Calculations on a Sb(0001) (R-3m)/NiAl(110) (Pm-3m) junction with r²SCAN+rVV10 yield a work of separation of 1.04 J/m², a smallest cross-interface atomic separation of 2.46 Å and a Φ(Sb) − Φ(NiAl) of -0.641 eV.
With r²SCAN+rVV10, we obtain for Im-3m Na(111) on P-31c Ti3O(0001) a work of separation of 1.29 J/m², a smallest cross-interface atomic separation of 3.02 Å and a Φ(Na) − Φ(Ti3O) of -2.03 eV.